Simulation summary

Crystal	Symmetry	Case	Method	Result
CuIrF6	P-1	-	r2SCAN+U	ΔE_hull 0.0 meV per atom; calculated density 6.27 g/cc; energy of formation including the spin-orbit interaction -1.777 eV atom⁻¹
YLuBi2	P4/mmm	-	PBEsol+SOC	density of states N(E) averaged over approximately E_F ± 0.2 eV 0.166 states/eV per atom
SrAgMgF6	P42nm	-	r²SCAN	Ag 4d PDOS per atom integrated over occupied states 9.3; Ag 4d-band center vs. VBM (occupied states) -2.38 eV; F 2p PDOS per atom integrated over occupied states 5.8; F 2p-band center vs. VBM (occupied states) -2.69 eV
MgMnPd2	P4/mmm	-	r2SCAN with spin–orbit coupling	magnetic anisotropy energy density 0.45 MJ/m³; MAE 0.17 meV per magnetic atom
O29 Ta12	No. 12	-	r²SCAN	elastic constant C44 49.4 GPa; elastic constant C55 51.7 GPa; elastic constant C66 43.3 GPa; elastic constant C15 0.6 GPa; elastic constant C25 -1.5 GPa; elastic constant C35 6.0 GPa
As1 Cu1 Nb2	No. 11	-	r²SCAN	Nb 4d PDOS per atom integrated over occupied states 4.4; niobium 4d band centre (filled states only, Fermi level at zero) -2.52 eV; Cu 3d PDOS per atom integrated over occupied states 9.6; copper 3d band centre (filled states only, Fermi level at zero) -4.01 eV; As 4s PDOS per atom integrated over occupied states 1.5; arsenic 4s band centre (filled states only, Fermi level at zero) -12.88 eV
As4 Ca1 Ir4 La1	No. 123	+4.5% biaxial strain in the (001) plane	r²SCAN	calculated E_gap 0.00 eV
Cr1 Nb5 Ta2	No. 55	-	r²SCAN	abs(m_spin) on Cr (SOC) 2.83 μB
Br6 Pb1 Sn1 Sr1	No. 102	-	r2SCAN+rVV10	calculated minimum vertical band gap in the presence of SOC 2.55 eV
NbMn2Te6	C2/m	+1.6% biaxial strain in the (010) plane, other dimensions held	rVV10	density of states N(E) averaged over approximately E_F ± 0.2 eV 0.506 states/eV per atom; spin polarization near the Fermi level -36.84 %; maximum spin magnetic moment on a single atom 2.686 μB; strain energy per atom 2.806 meV per atom; average in-plane stress (tensile positive) 0.968 GPa
Hf4C2SbS	P-6m2	-	r²SCAN	N(E_F) including spin-orbit coupling 0.32 per eV per atom
Mo4 Ti1	No. 166	-	r²SCAN	elastic constant C11 363 GPa; elastic constant C12 168 GPa; elastic constant C13 187 GPa; elastic constant C33 332 GPa; elastic constant C44 121 GPa; elastic constant C14 24.8 GPa